{"formula": "ST12 silicon", "xc": "SCC-DFTB (tight binding)", "unit cell volume (12 atoms) [Å³]": 215.8, "volume per atom [Å³]": 17.98}
{"formula": "monoclinic RuCuAl4", "sg": "No. 11", "xc": "SevenNet-l3i5 (machine-learned potential)", "cell volume (Z = 2) [Å³]": 192.3}
{"formula": "trigonal Rh3PtGa2", "sg": "No. 164", "xc": "DFT (r2SCAN)", "volume of the conventional unit cell (Z = 1) [Å³]": 84.29}
{"formula": "trigonal Hg4Zn2S3Se3", "sg": "No. 156", "xc": "DFT (LDA)", "unit cell volume [Å³]": 291.0, "number of formula units Z": 1}
{"formula": "NiP2", "sg": "Pnma", "xc": "DFT (r2SCAN)", "cell volume V (12 atoms) [Å³]": 178.6}
{"formula": "tetragonal AgBiS2 (silver bismuth sulfide)", "sg": "No. 99", "xc": "GAM", "unit cell volume (Z = 1) [Å³]": 104.1, "volume per atom [Å³]": 26.02}
{"formula": "MgNi2Al", "sg": "P4/mmm", "xc": "vdW-DF-cx", "volume of the unit cell [Å³]": 51.25, "number of formula units Z": 1}
{"formula": "tetragonal GeBiSbS4", "sg": "No. 119", "xc": "PET-OMAD-S (machine-learned potential)", "cell volume (14 atoms) [Å³]": 322.2, "volume per atom [Å³]": 23.01}
{"formula": "rhombohedral YB", "sg": "No. 166", "xc": "r²SCAN+rVV10", "unit-cell volume (hexagonal axes, 12 atoms) [Å³]": 204.8}
{"formula": "tetragonal Al3Cu4", "sg": "No. 139", "xc": "MACE-MPA-0 (machine-learned potential)", "conventional cell volume (Z = 2) [Å³]": 185.5}
{"formula": "wurtzite SiGe", "sg": "No. 186", "xc": "DFT (r2SCAN)", "volume of the conventional unit cell [Å³]": 85.13, "number of formula units Z": 2}
{"formula": "tetragonal HfTiAgAu", "sg": "No. 99", "xc": "DFT (r2SCAN)", "conventional cell volume [Å³]": 72.64, "number of atoms in the cell": 4, "volume per atom [Å³]": 18.16}
{"formula": "Ti3Mo2As4", "sg": "Cm", "xc": "DFT (r2SCAN)", "unit cell volume [Å³]": 320.4, "number of formula units Z": 2}
{"formula": "monoclinic OsSeS", "sg": "No. 14", "xc": "DFT (r2SCAN)", "volume of the unit cell (Z = 4) [Å³]": 204.4, "volume per atom [Å³]": 17.03}
{"formula": "Y4MnGa12", "sg": "Im-3m", "xc": "DFT (r2SCAN)", "volume of the unit cell (Z = 2) [Å³]": 630.7}
{"formula": "gamma-Ge3N4", "sg": "Fd-3m", "xc": "DFT-PBEsol", "unit cell volume [Å³]": 557.7, "number of formula units Z": 8}
{"formula": "rhombohedral Sr2LaIrO6", "sg": "No. 148", "xc": "MACE-MPA-0 (machine-learned potential)", "volume of the unit cell (hexagonal axes) [Å³]": 455.2, "number of formula units Z": 3, "volume per atom [Å³]": 15.17}
{"formula": "trigonal In4Ga2N3As3", "sg": "No. 156", "xc": "PET-OMat-S (machine-learned potential)", "volume of the unit cell [Å³]": 247.6, "number of atoms in the cell": 12, "volume per atom [Å³]": 20.63}
{"formula": "trigonal MgAl2Si2", "sg": "No. 164", "xc": "r²SCAN+rVV10", "unit cell volume [Å³]": 94.90, "number of formula units Z": 1}
{"formula": "rhombohedral ScGa3Al4N8", "sg": "No. 166", "xc": "DFT-PBE", "cell volume (hexagonal axes) [Å³]": 448.1, "number of atoms in the cell": 48}
{"formula": "rhombohedral Os4Si3Ge", "sg": "No. 146", "xc": "hybrid DFT (HSE06)", "volume of the unit cell (hexagonal axes) [Å³]": 327.0, "number of formula units Z": 3}
{"formula": "orthorhombic CaY2", "sg": "No. 63", "xc": "DFT (r2SCAN)", "conventional cell volume (Z = 4) [Å³]": 432.5}
{"formula": "orthorhombic TeSeO4", "sg": "No. 29", "xc": "r²SCAN+rVV10", "cell volume (24 atoms) [Å³]": 351.6, "volume per atom [Å³]": 14.65}
{"formula": "CsNaPd4As4", "sg": "Pmc21", "xc": "DFT (r2SCAN)", "unit cell volume [Å³]": 469.6, "number of formula units Z": 2}